Calculated properties

orthorhombic CdYCsSe₃ (No. 63) was studied in r2SCAN, where its unit cell volume equals 769.9 Å³ and its number of atoms in the cell equals 24.

Within r2SCAN, delafossite CuRhO2 (R-3m) is found to have a unit cell volume (hexagonal axes) of 140.4 Å³, a number of atoms in the cell of 12 and a volume per atom of 11.70 Å³.

Within r2SCAN, orthorhombic CoV₂Si₂ (No. 71) is found to have a unit cell volume of 123.7 Å³ and a number of atoms in the cell of 10.

Within r2SCAN, HfZrNb2V4Ge4 (I4mm) is found to have a unit cell volume (24 atoms) of 382.4 Å³.

Within PBEsol, rhombohedral Pd₄B (No. 166) is found to have a unit cell volume (hexagonal axes) of 404.9 Å³ and a number of formula units Z of 6.

Bi8PdRh3 (C2/m) was studied in r2SCAN, where its unit cell volume (Z = 2) equals 601.3 Å³.

triclinic Fe₃As₃O₁₁ (No. 1) was studied in r2SCAN+U, where its unit cell volume equals 256.5 Å³ and its number of atoms in the cell equals 17.

Within RPBE, cubic ordered CdTe₀.₂₅S₀.₇₅ (No. 215) is found to have a unit cell volume of 237.6 Å³ and a number of atoms in the cell of 8.

triclinic TcLa₄Si₅O₁₈ (No. 1) was studied in r2SCAN, where its unit cell volume equals 396.5 Å³, its number of atoms in the cell equals 28 and its volume per atom equals 14.16 Å³.

Within PBE, Cs2TeO3 (P-3) is found to have a unit cell volume of 337.8 Å³ and a number of formula units Z of 2.

Within r2SCAN, MoSi2-type Ni₂Ta is found to have a unit cell volume (6 atoms) of 77.40 Å³ and a volume per atom of 12.90 Å³.

hexagonal SnAg₆Sb (No. 187) was studied in MACE-MPA-0 (machine-learned potential), where its unit cell volume (8 atoms) equals 158.4 Å³ and its volume per atom equals 19.80 Å³.

Within PBEsol, hcp Tc (P63/mmc) is found to have a unit cell volume (2 atoms) of 27.95 Å³.

Lu3AuTa12O36 (Pm) was studied in r2SCANh, where its unit cell volume (52 atoms) equals 638.6 Å³.

tetragonal Ca₂K₂PAs (No. 99) was studied in PBEsol, where its unit cell volume equals 189.3 Å³, its number of atoms in the cell equals 6 and its volume per atom equals 31.56 Å³.

Co5PdGe3 (Amm2) was studied in MACE-MPA-0 (machine-learned potential), where its unit cell volume equals 228.7 Å³ and its number of atoms in the cell equals 18.

Within PBE, tetragonal Bi₂Cl₅F (No. 139) is found to have a unit cell volume (16 atoms) of 598.7 Å³.

Within r2SCAN+rVV10, orthorhombic CuLuSrS₃ (No. 63) is found to have a unit cell volume (24 atoms) of 498.7 Å³.

Within SevenNet-0 (machine-learned potential), Ti3NbLi4 (Im-3m) is found to have a unit cell volume (Z = 2) of 227.9 Å³.

monoclinic Au₄YLa₃Ge₄ (No. 12) was studied in PET-OMAD-S (machine-learned potential), where its unit cell volume equals 540.4 Å³ and its number of formula units Z equals 2.

Within r2SCAN, stannite Cu2CdSnSe4 (I-42m) is found to have a unit cell volume (Z = 2) of 393.4 Å³ and a volume per atom of 24.59 Å³.

tetragonal ZnAu₂MgBa (No. 119) was studied in HSE12s+SOC, where its unit cell volume (10 atoms) equals 242.8 Å³.

monoclinic Sc₈As₄SbPSe₂ (No. 12) was studied in PBEsol, where its unit cell volume equals 646.0 Å³ and its number of atoms in the cell equals 32.

orthorhombic Sc₂MgO₄ (No. 74) was studied in PBEsol, where its unit cell volume equals 326.9 Å³, its number of formula units Z equals 4 and its volume per atom equals 11.67 Å³.